crystal & symmetry & method & total magnetic moment per formula unit [μB] \\
\hline
Zn₂Ni₃SbO₈ & #166 & r²SCAN & 0.00 \\